Within r2SCAN+rVV10, triclinic Ba2GdAlTe5 (P-1) is found to have a Néel temperature of 0.37 K, a mean-field estimate of the ordering temperature of 2.2 K, a Curie-Weiss temperature θ_CW of -3.0 K, a total magnon bandwidth W_mag of 0.17 meV and a maximum spin-wave velocity of 0.12 km/s.
Within r2SCAN+rVV10, tetragonal La2Au2Sb (P4/mbm) is found to have a La 5d projected DOS at the Fermi level (states/eV per La atom) of 0.60, a La 4f projected DOS at the Fermi level (states/eV per La atom) of 0.093, an Au 5d projected DOS at the Fermi level (states/eV per Au atom) of 0.032, a Sb 5s projected DOS at the Fermi level (states/eV per Sb atom) of 0.043 and a Sb 5p projected DOS at the Fermi level (states/eV per Sb atom) of 0.17.
tetragonal CrFe7 (I4/mmm) was studied in DFT-r2SCAN, where its fractional change in magnetic moment per fractional change in volume equals 0.91 and its modulus of hydrostatic compression equals 154 GPa.
Within DFT-r2SCAN, monoclinic La2AuAl2 (C2/m) is found to have a Fermi-level density of states of 0.79 per eV per atom.
Within PET-OMat-S (machine-learned potential), rhombohedral Co3CuAl3 (R3m) (+1.5% uniaxial strain along [0001]) is found to have an atomic volume of 12.8 Å³ per atom.
the AgMg(110)/MgO(001) interface was studied in r2SCAN+rVV10 (remark: this method failed a lab check: a work of adhesion's change between two substrates), where its ideal work of separation equals 0.53 J/m2, its work of adhesion (lesser of the work of separation and twice the metal surface energy) equals 0.53 J/m2 and its contact angle equals 121 °.
Hole-type charge carriers in rhombohedral Zn2Ga2O5 (R3m) was studied in r2SCAN+SOC, where its S at carrier concentration 1e+18 cm⁻³ and T = 600 K equals 779 uV/K, its S at carrier concentration 1e+19 cm⁻³ and T = 600 K equals 581 uV/K, its S at carrier concentration 1e+20 cm⁻³ and T = 600 K equals 383 uV/K and its S at carrier concentration 1e+21 cm⁻³ and T = 600 K equals 188 uV/K.
orthorhombic AgAl3As2Te2 (Fmm2) (bands: hse06, direction: fastest, kelvin: 300, field: 100, length: 50) was studied in ensemble Monte Carlo (on r2SCAN's valleys corrected by HSE06) (remark: with couplings borrowed from higher states), where its electron mobility parallel to the electric field (Monte Carlo) equals 990 cm² V⁻¹ s⁻¹.
MnTe2O5 (P42/nbc) was studied in r2SCAN+U, where its in-plane electron effective mass m*_ab equals 1.2 mₑ and its electron m* (∥ c) equals 0.29 mₑ.
Within r2SCAN+rVV10, monoclinic Ba2SnP2 (P21/c) is found to have a pressure coefficient of the band gap dE_g/dP of -20.1 meV/GPa, a theoretical ∂E_g/∂(ln V) of 0.78 eV, a theoretical derivative of the smallest direct gap with respect to ln V of 0.89 eV and a modulus of hydrostatic compression of 38.8 GPa.
Within G₀W₀@HSE06, rhombohedral Cu2NiHfO6 (R3) (start: HSE06) is found to have a bandgap from single-shot GW on top of HSE06 of 2.13 eV, a smallest direct QP gap between same-spin bands from one-shot GW on HSE06 of 2.27 eV and a VBM spin splitting (G0W0, HSE06 starting point) of 0.10 eV.
monoclinic Ba2ZnAsN (P21/m) was studied in r2SCAN+SOC (remark: The undoped crystal's own electrons and holes change the coefficient by 10 μV/K or more up to 10¹⁸ per cm³ at 900 K, and the second set's often at heavier doping and lower temperature too. Those values hang on the gap, and on giving electrons and holes the same relaxation time. r2SCAN usually makes a gap too narrow. HSE06 gives these bands a gap of 1.31 eV), where its undoped electrical conductivity over relaxation time along the best-conducting direction at 600 K equals 0.0062 ×10¹⁸ per Ω m s, its undoped electrical conductivity over relaxation time along the best-conducting direction at 900 K equals 0.18 ×10¹⁸ per Ω m s, its σ_2/τ (undoped, 600 K) equals 0.0016 ×10¹⁸ per Ω m s, its σ_2/τ (undoped, 900 K) equals 0.044 ×10¹⁸ per Ω m s, its undoped electrical conductivity normalised by relaxation time τ (third principal axis, 600 K) equals 0.00068 ×10¹⁸ per Ω m s and its undoped electrical conductivity normalised by relaxation time τ (third principal axis, 900 K) equals 0.019 ×10¹⁸ per Ω m s.
orthorhombic In2ZrF11 (Ibam) was studied in r2SCAN shifted to the HSE06 gap, where its RI (long-wavelength limit) equals 1.59, its optical permittivity ε_opt equals 2.54, its refractive index at 589 nm equals 1.65, its Δn (long-wavelength limit) equals 0.274, its Δn(589 nm) equals 0.377 and its V-number equals 10.
Within DFT-r2SCAN, cubic yttrium dodecaboride (Fm-3m) is found to have an Y 4d projected DOS at the Fermi level (states/eV per Y atom) of 0.22 and a B 2p projected DOS at the Fermi level (states/eV per B atom) of 0.059.
monoclinic RhSnAs (P21/c) was studied in DFT-r2SCAN, where its Rh 4d projected DOS at the Fermi level (states/eV per Rh atom) equals 0.31, its Sn 5s projected DOS at the Fermi level (states/eV per Sn atom) equals 0.031, its Sn 5p projected DOS at the Fermi level (states/eV per Sn atom) equals 0.39, its As 4s projected DOS at the Fermi level (states/eV per As atom) equals 0.030 and its As 4p projected DOS at the Fermi level (states/eV per As atom) equals 0.43.
tetragonal Rb2TaSBr5 (I4mm) was studied in rev-vdW-DF2, where its min. optical phonon freq. at Γ (imag. as negative) equals 16.81 cm^-1.